First-principles data

We ran RPBE on the (310) surface plane of Zr4N5 (space group I4/m) (slab: large) and found that its RPBE-calculated hydrogen adsorption energy ΔE_H* is -0.39 eV.

We ran RPBE on the (111) surface of RuRhZn6 (space group Fm-3m) and found that its RPBE-calculated hydrogen adsorption energy ΔE_H* is -0.49 eV, its RPBE-calculated sulfur adsorption energy ΔE_S* is -0.80 eV and its RPBE adsorption energy of H relative to that of S is 0.31 eV.

When the (013) surface plane of ZnBa2S3 (space group Pnma) is calculated with RPBE, the RPBE-calculated hydrogen adsorption energy ΔE_H* is 1.45 eV.

When the (100) surface plane of Pt5Ge2 (space group C2/c) is calculated with RPBE, the RPBE-calculated hydrogen adsorption energy ΔE_H* is -0.13 eV, the RPBE-calculated sulfur adsorption energy ΔE_S* is -0.457 eV and the RPBE adsorption energy of H relative to that of S is 0.33 eV.

We ran RPBE on the (0001) surface of Pt6TiV3Te3Se9S8 (space group P3) (slab: large) and found that its RPBE-calculated hydrogen adsorption energy ΔE_H* is 0.00 eV, its OOH adsorption energy (RPBE) is 4.55 eV and its RPBE adsorption energy of H relative to that of OOH is -4.55 eV.

We ran RPBE on the (100) surface plane of Ru2Ca2BaO7 (space group Cmc2_1) and found that its RPBE-calculated hydrogen adsorption energy ΔE_H* is -0.34 eV, its OH adsorption energy (RPBE) is 0.20 eV and its RPBE adsorption energy of H relative to that of OH is -0.54 eV.

We ran RPBE on the (10-11) surface plane of Sn2Cu17 (space group R-3m) (remark: relaxed again to a volume 9% larger than its try's) and found that its RPBE-calculated hydrogen adsorption energy ΔE_H* is -0.16 eV, its RPBE-calculated oxygen adsorption energy ΔE_O* is 0.74 eV and its RPBE adsorption energy of H relative to that of O is -0.91 eV.